Within PBEsol+DMFT, Re_Ta in TaCo2Al [Fm-3m] (1 of 8 replaced) is found to have a maximum long-time d-shell magnetic moment in the paramagnetic phase of 0.580 μ_B and a largest equal-time local magnetic moment of any d shell of 1.472 μ_B.

Ti2Cu3Al [P6_3/mmc] was studied in PBEsol+DMFT, where its maximum long-time d-shell magnetic moment in the paramagnetic phase equals 0.713 μ_B, its largest equal-time local magnetic moment of any d shell equals 1.762 μ_B and its mass enhancement m*/m equals 1.530.

Within PBEsol+DMFT, Ru3AlCo3 [R3m] (remark: not the ground state) is found to have a maximum long-time d-shell magnetic moment in the paramagnetic phase of 0.767 μ_B, a largest equal-time local magnetic moment of any d shell of 1.648 μ_B and a mass enhancement m*/m of 1.811.